DFT results

cubic BaPbAlSbO6 [F-43m] / r2SCAN / ion-clamped dielectric constant (r²SCAN): 4.76
orthorhombic MnAm2SbO7 [Imma] / HSE06 / computed minimum direct band gap: 0.69 eV
β-brass (CuZn) / revTPSS / C33: 155 GPa / C44: 107 GPa / C66: 107 GPa; vs lab value: C44 = 82.4 GPa (bcc, single crystal, ordered)
tetragonal Sr2MnRhO6 [I4/m] / r²SCAN+U / magnetic moment at the Mn site: 2.64 Bohr magnetons / magnetic moment at the Rh site: 0.57 Bohr magnetons
monoclinic Pu2MnSi2 [C2/m] / r2SCAN / resistivity × MFP, worst axis: 62.5 ×10⁻¹⁶ Ω m² / transport spin polarization P_t: -66 %
monoclinic CaGaTeO5 [C2/c] / r2SCAN / interband ε_2 at 0.5 eV: 6.3 / interband ε_2 at 0.75 eV: 1.4 / interband ε_2 at 1 eV: 0.60 / interband ε_2 at 1.25 eV: 0.41 / interband ε_2 at 1.5 eV: 0.17 / interband ε_2 at 2 eV: 0.01
hP12-WB2 [P63/mmc], (10-10) surface, ending in 2 B over W2B3 / r2SCAN / work function Φ: 5.08 eV
Cu2SiTe3 [Cc] / r²SCAN+rVV10 / mean atomic volume: 25.6 A^3/atom
monoclinic K4NpPu3O12 [C2/m] / r²SCAN shifted to the HSE06 gap / computed absorption onset relative to the band gap: 0.09 eV / energy at which direct absorption first reaches 10 per micrometre: 2.36 eV / α_dir(589 nm): 4.3 per μm / ideal solar cell efficiency for a 0.5 μm thick absorber with direct absorption only: 21.4 %
KSb4O6I [P6/mmm] / r2SCAN / shortest Sb–O bond length: 1.97 angstrom / shortest K–O bond length: 3.33 angstrom / shortest Sb–I bond length: 3.93 angstrom
4M-yttrium selenide fluoride, nitrogen replacing selenium (NSe), Wyckoff position 2e at (0.59, 0.25, 0.77) / r²SCAN with HSE06 band edges / acceptor ionization energy (-/0): 0.89 eV / (-/0) acceptor level below the conduction band: 2.16 eV
triclinic CuAg7Zn4 [P-1] / r2SCAN / average Bader volume of Cu: 13.2 Å3 / average Bader volume of Ag: 17.3 Å3 / average Bader volume of Zn: 13.4 Å3
SrCaGa [Pnma] / r2SCAN / spectral reflectance R(λ) at 450 nm: 44 % / spectral reflectance R(λ) at 550 nm: 62 % / spectral reflectance R(λ) at 633 nm: 66 % / spectral reflectance R(λ) at 650 nm: 67 %
orthorhombic Cu2MnTe4 [Imma] / r2SCAN / plasma frequency ω_p: 3.78 eV / r.m.s. Fermi speed: 4.70 ×10⁵ m/s / electrical resistivity times electron MFP: 17.1 ×10⁻¹⁶ Ω m² / lowest plasma frequency ω_p: 3.65 eV / max. plasma freq.: 3.94 eV / ρ_0λ along the best axis: 16.2 ×10⁻¹⁶ Ω m²
amorphous La2O3-doped HfO2 (11.1 mol% La2O3) / r²SCAN+rVV10 (remark: a learned potential made the glass) / density (d): 8.653 g cm⁻³ / elastic modulus (E): 136 GPa / average cation CN: 6.55 / average distance between bonded atoms: 2.200 angstrom / formation energy E_f: -3.75 eV atom⁻¹
orthorhombic CaSc2O4 (calcium scandium oxide) [Cmcm], p-type transport / HSE06 + spin-orbit coupling / highest power factor normalised by the relaxation time at 300 K: 11 ×10¹⁰ W/(m K² s) / highest power factor normalised by the relaxation time at 600 K: 22 ×10¹⁰ W/(m K² s) / highest power factor normalised by the relaxation time at 900 K: 34 ×10¹⁰ W/(m K² s)